{"formula": "AsTe2", "sg": "R-3m", "case": "on the lattice of AsSe2", "xc": "OFR2", "average DOS within approximately ±0.2 eV of the Fermi level [states/eV per atom]": 0.554}
{"formula": "Bi4LaScY2", "sg": "P2/m", "xc": "r2SCAN+rVV10", "N_5d(E_F) of La in states/(eV·La atom)": 0.15, "N_4f(E_F) of La in states/(eV·La atom)": 0.034, "N_4d(E_F) of Y in states/(eV·Y atom)": 0.14, "N_3d(E_F) of Sc in states/(eV·Sc atom)": 0.16, "N_6s(E_F) of Bi in states/(eV·Bi atom)": 0.001, "N_6p(E_F) of Bi in states/(eV·Bi atom)": 0.081}
{"formula": "AcNpO4", "sg": "C2/c", "xc": "r2SCAN+U", "Ac 6d orbital occupancy per atom": 1.0, "Ac 6d-band center vs. VBM (occupied states) [eV]": -3.45, "Ac 5f orbital occupancy per atom": 0.4, "Ac 5f-band center vs. VBM (occupied states) [eV]": -2.74, "Np 6d orbital occupancy per atom": 1.5, "Np 6d-band center vs. VBM (occupied states) [eV]": -3.90}
{"formula": "ordered BaCu2Sn0.5Ge1.5", "sg": "P-4m2", "xc": "DFT (r2SCAN)", "Sn 5p orbital occupancy per atom": 3.1, "band center ε_5p − E_F of occupied Sn states [eV]": -2.81, "Ge 4s orbital occupancy per atom": 1.7, "band center ε_4s − E_F of occupied Ge states [eV]": -8.22, "Ge 4p orbital occupancy per atom": 3.5, "band center ε_4p − E_F of occupied Ge states [eV]": -2.42}
{"formula": "Cl2PtS", "sg": "P-1", "xc": "r2SCAN+rVV10", "cell volume per atom [Å³/atom]": 22.7}
{"formula": "As7B3Ga4", "sg": "R3m", "case": "+1% biaxial strain in the (0001) plane", "xc": "GW (G₀W₀@r2SCAN)", "calculated lowest direct bandgap [eV]": 0.881}
{"formula": "RbCeHg2I8", "sg": "P-1", "xc": "r2SCAN+U", "enthalpy of formation [eV/atom]": -1.01}
{"formula": "AlBaPdSr", "sg": "R3m", "xc": "r2SCAN+rVV10", "modulus of the strontium nuclear quadrupole coupling e²Qq/h [MHz]": 5.36, "highest NQR transition frequency for Sr [MHz]": 0.893, "electric field gradient V_zz at Pd [×10²¹ V/m²]": 4.62, "EFG asymmetry (Pd)": 0.00, "modulus of the palladium nuclear quadrupole coupling e²Qq/h [MHz]": 73.8, "highest NQR transition frequency for Pd [MHz]": 22.1}
{"formula": "InGa3P3Sb", "sg": "R3m", "case": "+1% biaxial strain in the (0001) plane, other dimensions held", "xc": "hybrid DFT (HSE06)", "calculated band gap [eV]": 0.33}
{"formula": "In2O5Sr2", "sg": "C2/m", "case": "at 300 K", "xc": "DFT (r2SCAN)", "median free path of the heat carriers [nm]": 39, "median group speed of heat-conducting phonon modes [km s⁻¹]": 3.1, "median relaxation time of heat-carrying phonons [ps]": 10}
{"formula": "GdHO5S", "sg": "P21/c", "case": "at 300 K", "xc": "DFT (r2SCAN)", "median group speed of heat-conducting phonon modes [km s⁻¹]": 2.8, "median relaxation time of heat-carrying phonons [ps]": 4.9}
{"formula": "antimonselite (antimony selenide)", "case": "CB electrons", "xc": "PBEsol on HSE06 bands+SOC", "remark": "Along at least one direction, the mobility isn't converged", "carrier drift mobility (300 K) [cm2/V·s]": 63, "weighted mobility (T = 300 K) [cm2/V·s]": 53, "diffusivity at 300 K [cm²/s]": 1.6, "carrier momentum relaxation time τ_m at T = 300 K [fs]": 13, "transport effective mass at 300 K [m_e]": 0.37, "m*_DOS (all valleys, 300 K) [m_e]": 0.89}